Simulation summary

Ni2S3 in R-3c | r²SCAN (remark: The state that began with all its spins parallel has lost its moments, and lies 9.3 meV per spin above this order in r2SCAN, which is far less than parallel spins do in the model. So its spins don't follow the model, and none of these values can be relied on) | energy width of the spin-wave spectrum: 192 meV